First-principles data

Calculations on rutile-type nickelous fluoride with rev-vdW-DF2 yield a cell parameter a of 4.670 angstrom and a c-axis lattice parameter of 3.084 angstrom. In experiments on it, a = 4.65, c = 3.08 Å (rutile).
With DFT-r2SCAN, we obtain for Co$_2$CrSi$_2$V (space group P$\bar{6}$2m, hexagonal) a site magnetic moment (max.) of 2.74 μB, a saturation magnetisation μ_0M_s of 0.00 T, a spin polarization ratio at the Fermi energy (absolute value) of 0.00 % and an energy of the lowest non-ferromagnetic order relative to the ferromagnetic state of -84 meV per magnetic atom.
With DFT-r2SCAN, we obtain for half-Heusler BiPtTb a density of states N(E) averaged over approximately E$_F$ ± 0.2 eV of 0.333 states/eV per atom, a mean magnitude of the group velocity on the Fermi surface of 0.492 10⁵ m/s, a spin polarisation in the vicinity of the Fermi level of -90.25 % and a largest local magnetic moment (spin contribution) of 5.857 μB.
Calculations on C$_3$Cr$_2$La$_2$ (space group C2/m, monoclinic) with DFT-r2SCAN yield a mean Cr spin magnetic moment including the spin polarization it induces of 0.96 μB.
Calculations on CuGaIr$_2$ (space group Fm$\bar{3}$m, cubic) with DFT-r2SCAN yield an Ir–Cu nearest-neighbor distance of 2.59 angstrom and an Ir–Ga nearest-neighbor distance of 2.59 angstrom.
With r2SCAN+U shifted to the HSE06 gap, we obtain for AcFeO$_3$ (space group Pm$\bar{3}$m, cubic) a refractive index extrapolated to infinite wavelength of 2.22, an electronic contribution to the dielectric constant of 4.93, an index of refraction n for 589 nm light of 2.29, a reciprocal dispersive power of 22, a direct absorption onset at α = 1 μm⁻¹ of 3.85 eV and a theoretical E$_{onset}$ − E$_g$ of 0.15 eV.
Calculations on CaTcO4 (space group I41/a) with DFT-r2SCAN yield a hole eff. mass (ab plane) of 5.8 m0.
Calculations on F in Ag at 450 K with DFT-r2SCAN yield a free energy of grain boundary segregation of -0.745 eV, a segregation energy at the most favourable site of -0.945 eV and a change in crystal volume due to one solute atom of -2.34 Å³.